Calculated properties

crystal; space group; functional; result
ordered YTe₀.₂₅S₀.₇₅; P6₃/mmc, hexagonal; DFT (r2SCAN); "free-carrier plasma energy without interband screening 2.58 eV; smallest eigenvalue of the unscreened plasma frequency tensor 1.64 eV; position of the lowest plasmon resonance 17.50 eV; −ε′/ε″ (633 nm) 1.6; absorptance averaged over the solar spectrum in the opaque limit 37 %; luminous transmittance T_lum for a 10 nm thin film 61 %"
MgSn₃; Pm3̄m, cubic; DFT (r2SCAN); "free-carrier plasma energy without interband screening 7.52 eV; position of the lowest plasmon resonance 13.15 eV; −ε′/ε″ (633 nm) 2.6; absorptance averaged over the solar spectrum in the opaque limit 13 %; luminous transmittance T_lum for a 10 nm thin film 16 %; average interband dielectric loss factor ε″ over the 800–2500 nm band 100"
BaRhAl₄Si₂; P4/mmm, tetragonal; DFT (r2SCAN); "free-carrier plasma energy without interband screening 3.53 eV; smallest eigenvalue of the unscreened plasma frequency tensor 3.12 eV; position of the lowest plasmon resonance 14.65 eV; absorptance averaged over the solar spectrum in the opaque limit 46 %; luminous transmittance T_lum for a 10 nm thin film 22 %; bandwidth of hyperbolic dispersion 0.00 eV"
Y₂ScZrN₄; P2/m, monoclinic; DFT (r2SCAN); "free-carrier plasma energy without interband screening 4.90 eV; smallest eigenvalue of the unscreened plasma frequency tensor 4.77 eV; position of the lowest plasmon resonance 1.79 eV; photon-energy span of the clear window above the plasmon 0.76 eV; absorptance averaged over the solar spectrum in the opaque limit 50 %; luminous transmittance T_lum for a 10 nm thin film 92 %"